compound; symmetry; theory; C_abs/V of a small sphere in water (400–700 nm) [μm²/μm³]; C_abs/V of a small sphere in water (700–1350 nm) [μm²/μm³]
ZrPdCuAl; P-6m2; r²SCAN; 13; 7.5
rhombohedral Ag2GaSc4Zn; R-3m, no. 166; r²SCAN; 20; 9.8